* Ir₆TiMg₅ (Immm): DFT (PBEsol) volume of the unit cell 349.6 Å³, number of atoms in the cell 24, volume per atom 14.56 Å³
* Al₇PtSr₂ (P4̄m2): r2SCAN meta-GGA volume of the unit cell 212.0 Å³, number of atoms in the cell 10
* Cu₃PSe₄ (Pmn2₁): AM05 volume of the conventional unit cell (16 atoms) 332.6 Å³
* V2BC (Amm2): DFT (PBEsol) cell volume V (8 atoms) 67.40 Å³, volume per atom 8.425 Å³